First-principles data

SnCdTeO<sub>6</sub> (P312) by a calculation of effective masses (r2SCAN on HSE06's structure, without spin-orbit coupling) (remark: or more) => electrons' distance to the next band at their edge 5.00 eV, electrons' least distance to the next band, among the states near their edge 5.00 eV